{"formula": "orthorhombic Mg5GaAl2 intermetallic", "sg": "Cmcm, no. 63", "xc": "DFT-r2SCAN", "ħω_p [eV]": 6.37, "rms band velocity at the Fermi level [×10⁵ m/s]": 8.65, "electrical resistivity times electron MFP [×10⁻¹⁶ Ω m²]": 11.3, "minimum plasma energy ħω_p [eV]": 5.87, "maximum Drude plasma frequency [eV]": 6.66, "product of resistivity and electron mean free path along the most favourable axis [×10⁻¹⁶ Ω m²]": 10.5}
{"formula": "α-calcium fluoride", "case": "positive charge carriers (holes)", "xc": "HSE06 + SOC", "maximum PF/τ at room temperature [×10¹⁰ W/(m K² s)]": 38, "maximum PF/τ at 600 K [×10¹⁰ W/(m K² s)]": 77, "maximum PF/τ at 900 K [×10¹⁰ W/(m K² s)]": 100}
{"formula": "Nb3Si(100) with an Ag(111) overlayer, lattice match 4", "xc": "r2SCAN+rVV10", "separation work [J m⁻²]": 2.46, "shortest interatomic distance across the interface [angstrom]": 2.53, "ΔΦ (Ag relative to Nb3Si) [eV]": 0.873}
{"formula": "rhombohedral SrCaNF", "sg": "R3m, no. 160", "xc": "DFT-r2SCAN", "bulk/shear modulus ratio": 1.72, "longitudinal acoustic velocity [km s⁻¹]": 5.46, "transverse sound velocity [km s⁻¹]": 3.13, "mean sound velocity v_m [km s⁻¹]": 3.47, "θ_D [K]": 402, "amorphous limit of the lattice thermal conductivity [W/(m K)]": 0.98}
{"formula": "tetragonal Pt8Al intermetallic", "sg": "I4/mmm, no. 139", "xc": "DFT-r2SCAN", "Wulff shape elongation": 1.05, "flatness of the equilibrium crystal shape": 1, "relative area of the most exposed facet family in the Wulff construction [%]": 51.6, "Wulff-shape surface energy Σγ_hkl A_hkl/ΣA_hkl [J m⁻²]": 1.81, "E_form (5 nm NP) [eV atom⁻¹]": -0.123, "ECS sphericity": 0.94}
{"formula": "cubic calcium palladium silicide CaPdSi", "sg": "P213, no. 198", "xc": "DFT-r2SCAN", "electric field gradient V_zz at Ca [×10²¹ V/m²]": 0.53, "EFG asymmetry parameter η at the Ca site": 0.00, "abs(C_Q) for Ca [MHz]": 0.528, "frequency of the uppermost Ca NQR line [MHz]": 0.113, "electric field gradient V_zz at Pd [×10²¹ V/m²]": 7.99, "EFG asymmetry parameter η at the Pd site": 0.00}
{"formula": "rock-salt cadmium oxide", "xc": "r2SCAN + SOC", "remark": "The undoped crystal's own electrons and holes change the coefficient by 10 μV/K or more up to 10¹⁹ per cm³ at 300 K, up to 10²⁰ at 600 K and up to 10²¹ at 900 K, and the second set's often at heavier doping and lower temperature too. Those values, of which some even have their sign reversed, hang on the gap, and on giving electrons and holes the same relaxation time. r2SCAN usually makes a gap too narrow. HSE06 gives these bands a gap of 0.88 eV", "S (undoped, 300 K) [μV K⁻¹]": -47, "S (undoped, 600 K) [μV K⁻¹]": -11, "S (undoped, 900 K) [μV K⁻¹]": -1}
{"formula": "Mo6Fe7", "sg": "R-3m", "case": "neutral Fe vacancy, site 3a at 0 0 0, Fe-rich", "xc": "DFT-r2SCAN", "unrelaxed defect formation energy [eV]": 2.44, "Δμ_tot [μ_B]": 1.5}
{"formula": "tetragonal Sc3TiZn4 intermetallic", "sg": "P4/mmm, no. 123", "xc": "DFT-r2SCAN", "magnetic transition temperature from mean-field theory (MFT) [K]": 128, "magnon bandwidth W [meV]": 126, "maximum magnon velocity [km s⁻¹]": 40}
{"formula": "orthorhombic titanium sulfide Ti2S", "sg": "Pnnm, no. 58", "xc": "DFT-r2SCAN", "worst-axis ρ_0λ [×10⁻¹⁶ Ω m²]": 31.8}
{"formula": "tetragonal TiMoAl6 intermetallic", "sg": "P4/mmm, no. 123", "xc": "DFT-r2SCAN", "imaginary part of the interband dielectric function at 3 eV": 24, "imaginary part of the interband dielectric function at 5 eV": 18}
{"formula": "AgCu", "sg": "P4/mmm", "xc": "EAM (force field)", "average volume per atom [Å^3/atom]": 14.9}
{"formula": "orthorhombic SnCSi", "sg": "Imm2, no. 44", "case": "+2.4% equibiaxial strain in (001), other strain components zero", "xc": "CHGNet 0.3.0 (machine-learned potential)", "frequency of the lowest Γ-point optical mode (negative values denote imaginary frequencies) [cm^-1]": 71.04}
{"formula": "tetragonal manganese indium aluminum telluride MnInAlTe4", "sg": "I-4, no. 82", "xc": "r2SCAN+rVV10", "hydrostatic pressure coefficient of the energy gap [meV/GPa]": -73.8, "calculated volume deformation potential of the band gap a_V [eV]": 2.19, "fractional change in magnetic moment per fractional change in volume": 0.06, "hydrostatic bulk modulus [GPa]": 29.7}
{"formula": "orthorhombic arsenic dioxide (AsO2)", "sg": "Pnma, no. 62", "xc": "DFT-HSE06", "calculated monolayer band gap [eV]": 5.69}
{"formula": "Na3UF7", "sg": "Cm", "xc": "r2SCAN+U", "magnitude of m_s(U) with SOC [μ_B]": 1.57, "net μ_spin (SOC) [μB per formula unit]": 1.90}